DFT results

PBEsol gives the I_Te defect (site 1 of 2) in Pt3SSe3Te2 [P1] (1 in 8) a cell length a of 3.827 angstrom, a lattice parameter b of 5.012 angstrom, a unit-cell edge length c of 10.11 angstrom, an average distance from the dopant site to its 3 nearest neighbors of 2.718 angstrom and an atomic volume change ΔΩ/Ω_0 of 0.640 %.